Computed values

[HSE06 hybrid DFT] VPb2 (space group P6222) (remark: not the ground state): calculated energy gap = 0.00 eV
[BEEF-vdW] FePSe4 (space group C2/m): average DOS within approximately ±0.2 eV of the Fermi level = 0.325 states/eV per atom, spin polarization around the Fermi energy = -66.50 %, maximum atom-resolved spin moment = 1.052 μB
[DFT (PBEsol)] MgSc3Ir2 (space group P4/mmm): lowest optical phonon frequency at Γ (imaginary shown as negative) = 68.00 cm^-1, ρ_ph(300 K) in the ab plane = 18.34 μΩ-cm, phonon-limited resistivity along the c axis at 300 K = 16.90 μΩ-cm, electron-phonon interaction constant lambda = 0.265, electron mean free path at 300 K = 10.57 nm
[r2SCAN meta-GGA] Ba2Pd4AuGe3 (space group P-4m2): elastic shear modulus = 19.2 GPa, Young's modulus E = 53.7 GPa, Poisson ratio = 0.40, density = 8.65 g/cm^3, bulk modulus −V(∂P/∂V) = 86.6 GPa, universal elastic anisotropy index = 0.99
[r2SCAN meta-GGA] Pd2Ni (space group C2/m), silver atom occupying a palladium lattice site (AgPd) (12-fold site), 1 in 24: average DOS within approximately ±0.4 eV of the Fermi level = 0.823 states/eV per atom, spin polarization around the Fermi energy = -57.01 %, net μ_spin per cell = 18.71 μB, maximum atom-resolved spin moment = 1.153 μB
[r2SCAN meta-GGA] V2WO6 (space group P42/mnm): density = 6.69 g/cm^3, E_compound − E_competing phases = -20 meV atom⁻¹, atomization energy per atom = 6.36 eV/atom [expt.: density = 6560 kg/m³]
[r2SCAN meta-GGA] Ti10Si3Sb3 (space group P-62m) (remark: metallic, and in good metals electrons carry most of the heat): Pugh's ratio B/G = 2.54, longitudinal speed of sound = 5.89 km s⁻¹, S-wave velocity V_S = 3.00 km s⁻¹, v_m = 3.36 km s⁻¹, θ_Debye = 389 K, lower limit of lattice thermal conductivity = 1.0 W m-1 K-1
[r2SCAN meta-GGA] SrOsF6 (space group R-3): maximum atom-resolved spin moment = 1.208 μB